With HSE06, we obtain for TaRuCu2Pt2 in Imm2 (remark: doubtful: it includes the strain energy of another functional's geometry) an energy of mixing from TaRuCu4 and TaRuPt4 in the F-43m structure of -78.4 meV/atom.